Computed values

Q: What does rVV10 give for Hf2S3Se in C2/m?
A: The unit cell volume (24 atoms) is 578.4 Å³ and the volume per atom is 24.10 Å³.

Task: estimate the DFT (r2SCAN) result for intermetallic ScMo2 in Fd-3m.
Answer: unit cell volume 434.6 Å³ and number of atoms in the cell 24

Task: estimate the SevenNet-l3i5 (machine-learned potential) result for BeZn4Se3Te2 in Imm2.
Answer: unit-cell volume (Z = 2) 492.7 Å³

Task: estimate the rev-vdW-DF2 result for Mo2SeS3 in P3m1.
Answer: volume of the conventional unit cell 110.8 Å³ and number of formula units Z 1

Q: What does r2SCAN+D4 give for WTeSe in R3m?
A: The volume of the unit cell (hexagonal axes, 9 atoms) is 209.2 Å³.

Task: estimate the DFT (r2SCAN) result for the potassium calcium lead chloride K2CaPbCl6 in Fm-3m.
Answer: unit cell volume 1334 Å³ and number of atoms in the cell 40

Task: estimate the DFT-PBEsol result for Nb2MoS8 in C2/m.
Answer: unit cell volume (Z = 2) 545.0 Å³

Task: estimate the DFT (r2SCAN) result for intermetallic Ca3Cu4Sn4 in Immm.
Answer: cell volume (22 atoms) 471.0 Å³ and volume per atom 21.41 Å³

Q: What does r2SCAN+U+rVV10 give for the thallium manganese indium iodide Tl3MnIn3I8 in R-3m?
A: The unit cell volume (hexagonal axes) is 1935 Å³, the number of atoms in the cell is 45 and the volume per atom is 42.99 Å³.

Task: estimate the DFT (r2SCAN) result for Y5Pd2Al in I4/mcm.
Answer: unit cell volume (32 atoms) 816.0 Å³

Task: estimate the DFT (r2SCAN) result for Rh2CoNi in C2/m.
Answer: cell volume V 100.5 Å³ and number of atoms in the cell 8

Q: What does DFT (r2SCAN) give for intermetallic RbMg4Tl5 in P4/mmm?
A: The volume of the conventional unit cell is 267.0 Å³, the number of atoms in the cell is 10 and the volume per atom is 26.70 Å³.

Task: estimate the DFT (r2SCAN) result for the magnesium cadmium mercury telluride MgCdHgTe3 in C2221.
Answer: unit-cell volume 835.6 Å³, number of formula units Z 4 and volume per atom 34.82 Å³

Task: estimate the DFT-PBEsol result for CsCl-type TiRu.
Answer: conventional cell volume (Z = 1) 28.26 Å³

Q: What does DFT (r2SCAN) give for intermetallic YRhPdAu in Pmmm?
A: The cell volume (Z = 1) is 69.64 Å³.

Task: estimate the N12 result for AuInSTe in I212121.
Answer: cell volume (16 atoms) 448.5 Å³